Calculated properties

crystal  symmetry  functional  result
Nb₄SnTa₃  No. 123  r²SCAN  energy above the convex hull 93 meV/atom; E_coh per atom 6.65 eV/atom; DOS at the Fermi level 0.93 per eV per atom; bare Sommerfeld coefficient 17.60 mJ/(mol K²); crystallographic density Dx 11.62 g/cm3; formation energy per atom including spin-orbit coupling -0.046 eV/atom
AsBa₆I₃Po₂  No. 12  r2SCAN+rVV10  energy above the convex hull 2 meV/atom; E_coh per atom 3.89 eV/atom; DOS at the Fermi level 0.40 per eV per atom; bare Sommerfeld coefficient 11.4 mJ/(mol K²); crystallographic density Dx 5.50 g/cm3; formation energy per atom including spin-orbit coupling -1.712 eV/atom
MnTe₄Ti  No. 10  r2SCAN+rVV10  energy above the convex hull 32 meV/atom; E_coh per atom 3.65 eV/atom; DOS at the Fermi level 0.43 per eV per atom; bare Sommerfeld coefficient 6.00 mJ/(mol K²); crystallographic density Dx 6.13 g/cm3; formation energy per atom including spin-orbit coupling -0.589 eV/atom
Ca₂Ge₄Pt₃Ta  No. 115  r²SCAN  energy above the convex hull 59 meV/atom; E_coh per atom 5.20 eV/atom; DOS at the Fermi level 0.36 per eV per atom; bare Sommerfeld coefficient 8.6 mJ/(mol K²); crystallographic density Dx 9.90 g/cm3; formation energy per atom including spin-orbit coupling -0.723 eV/atom
Ir₃Ru  No. 139  r²SCAN  energy above the convex hull 4 meV/atom; E_coh per atom 6.95 eV/atom; DOS at the Fermi level 0.83 per eV per atom; bare Sommerfeld coefficient 7.80 mJ/(mol K²); crystallographic density Dx 20.07 g/cm3; formation energy per atom including spin-orbit coupling -0.045 eV/atom
Sr2In3Al  Cm  r²SCAN  energy above the convex hull 21 meV/atom; E_coh per atom 2.92 eV/atom; DOS at the Fermi level 0.26 per eV per atom; bare Sommerfeld coefficient 3.66 mJ/(mol K²); crystallographic density Dx 5.29 g/cm3
CdLiNp₂O₈  No. 12  r²SCAN  energy above the convex hull 51 meV/atom; E_coh per atom 5.34 eV/atom; DOS at the Fermi level 0.57 per eV per atom; bare Sommerfeld coefficient 16.2 mJ/(mol K²); crystallographic density Dx 7.49 g/cm3; formation energy per atom including spin-orbit coupling -2.542 eV/atom
Mg₃PtRh₂  No. 164  r²SCAN  energy above the convex hull 0.0 meV/atom; E_coh per atom 4.26 eV/atom; DOS at the Fermi level 0.38 per eV per atom; bare Sommerfeld coefficient 5.40 mJ/(mol K²); crystallographic density Dx 8.80 g/cm3; formation energy per atom including spin-orbit coupling -0.633 eV/atom
Sr5Ge7  P-62m  r²SCAN  energy above the convex hull 46 meV/atom; E_coh per atom 3.61 eV/atom; DOS at the Fermi level 0.33 per eV per atom; bare Sommerfeld coefficient 9.4 mJ/(mol K²); crystallographic density Dx 4.78 g/cm3
TiFeAs  P4/nmm  r²SCAN  energy above the convex hull 26 meV/atom; E_coh per atom 4.75 eV/atom; DOS at the Fermi level 0.26 per eV per atom; bare Sommerfeld coefficient 1.86 mJ/(mol K²); crystallographic density Dx 6.90 g/cm3
Ca2Rh3Cu  R-3m  r²SCAN  energy above the convex hull 0.0 meV/atom; E_coh per atom 4.47 eV/atom; DOS at the Fermi level 0.65 per eV per atom; bare Sommerfeld coefficient 9.24 mJ/(mol K²); crystallographic density Dx 7.24 g/cm3
PPa₆S₅  No. 12  r²SCAN  energy above the convex hull 0.0 meV/atom; E_coh per atom 6.40 eV/atom; DOS at the Fermi level 1.45 per eV per atom; bare Sommerfeld coefficient 41.0 mJ/(mol K²); crystallographic density Dx 10.36 g/cm3; formation energy per atom including spin-orbit coupling -1.721 eV/atom